DFT results

Q: What does DFT-r2SCAN give for Cu2GeSSe2TeZn (space group P1)?
A: The cell volume V is 177.4 Å³ and the number of formula units Z is 1.

Q: What does DFT-PBEsol give for Zr4CuPdAs6 (space group I-42m)?
A: The conventional cell volume (24 atoms) is 434.7 Å³ and the volume per atom is 18.11 Å³.

Q: What does DFT-PBEsol give for ErLi2Au3 (space group P4/mmm) (remark: not the ground state)?
A: The volume of the conventional unit cell (Z = 1) is 103.0 Å³.

Q: What does DFT-r2SCAN give for LaRh (space group Cmcm)?
A: The cell volume is 189.0 Å³ and the number of atoms in the cell is 8.

Q: What does PET-OMat-S (machine-learned potential) give for HfO8Zr3 (space group Cmmm)?
A: The conventional cell volume (24 atoms) is 266.3 Å³.

Task: estimate the DFT-PBE result for InN2Y (space group P4/nmm).
Answer: unit-cell volume 111.7 Å³ and number of formula units Z 2

Q: What does DFT-PBEsol give for AgGe2P4Si (space group Fmm2)?
A: The unit cell volume (Z = 4) is 640.0 Å³.

Task: estimate the EAM (force field) result for FePd4Pt4 (space group I4/mmm).
Answer: unit-cell volume 257.1 Å³ and number of atoms in the cell 18

Q: What does DFT-r2SCAN give for Mn7O12Y (space group Im-3)?
A: The conventional cell volume (Z = 2) is 405.6 Å³ and the volume per atom is 10.14 Å³.

Q: What does DFT-r2SCAN give for Hf2MnNi3 (space group P63/mmc)?
A: The unit-cell volume is 169.0 Å³ and the number of formula units Z is 2.

Task: estimate the r2SCAN+D3(BJ)-ATM+SOC result for AuTa8 (space group I4/mmm).
Answer: cell volume V 319.3 Å³ and number of atoms in the cell 18

Task: estimate the DFT (LDA) result for Mn4Nb3Si4Zr (space group P-62m).
Answer: volume of the unit cell 482.8 Å³, number of formula units Z 3 and volume per atom 13.41 Å³